Simulation summary

With the Bethe-Salpeter equation (on r2SCAN's bands, from G0W0's gap), we obtain for cubic K2LiAlF6 in Fm-3m a computed energy of the lowest optically active exciton (with Eg from G0W0) of 11.83 eV.
With the Bethe-Salpeter equation (on r2SCAN's bands, from G0W0's gap), we obtain for HfTiSn2O6 in R3 (gap: G0W0) a computed energy of the lowest optically active exciton (with Eg from G0W0) of 3.24 eV.